{"compound": "SnRu3Ti2", "space_group": "P-3m1", "method": "r²SCAN", "density [g/cc]": 9.544, "average nearest-neighbor distance [Å]": 2.661, "cell parameter a [Å]": 4.380, "lattice parameter c [Å]": 5.422, "average distance from the Ti site to its 8 nearest neighbors [Å]": 2.681}
{"compound": "Co3Mo3Nb", "space_group": "P-6m2", "method": "HSEsol", "DOS near EF (about ±0.2 eV) [states/eV per atom]": 0.594}
{"compound": "ZnPt9Mg2", "space_group": "P4/mmm", "method": "r²SCAN", "Pt 5d orbital occupancy per atom": 9.1, "barycentre of the filled part of the Pt 5d band referenced to the Fermi energy [eV]": -3.34, "Zn 3d orbital occupancy per atom": 10, "barycentre of the filled part of the Zn 3d band referenced to the Fermi energy [eV]": -7.15}
{"compound": "Si", "system": "defect pair of a germanium substitutional and a sulfur substitutional", "method": "r²SCAN", "charge-state transition level (2+/+) referenced to the VBM [eV]": 0.22, "charge-state transition level (+/0) referenced to the VBM [eV]": 0.62}
{"compound": "SnCu2BaS4", "space_group": "P3_121", "method": "r²SCAN", "frequency of the highest polar LO mode [1/cm]": 365}
{"compound": "ZrCuCsTeS2", "space_group": "Cmcm", "method": "r2SCAN+rVV10", "main component Vzz of the EFG tensor at Cs [×10²¹ V/m²]": -8.72, "EFG asymmetry parameter η at the Cs site": 0.45, "Cs quadrupolar coupling magnitude [MHz]": 0.723, "position of the highest-frequency peak in the cesium NQR spectrum [MHz]": 0.152, "main component Vzz of the EFG tensor at Cu [×10²¹ V/m²]": 1.49, "EFG asymmetry parameter η at the Cu site": 0.03}
{"compound": "CdNaAsO4", "space_group": "Pnma", "method": "HSE", "calculated electronic band gap [eV]": 4.06}
{"compound": "BeLiSb", "space_group": "P6_3mc", "system": "holes in the valence band", "method": "HSE06+SOC", "thermoelectric power (TEP) at 900 K with doping of 1e+18 per cubic centimetre [μV K⁻¹]": 533, "thermoelectric power (TEP) at 900 K with doping of 1e+19 per cubic centimetre [μV K⁻¹]": 345, "thermoelectric power (TEP) at 900 K with doping of 1e+20 per cubic centimetre [μV K⁻¹]": 168}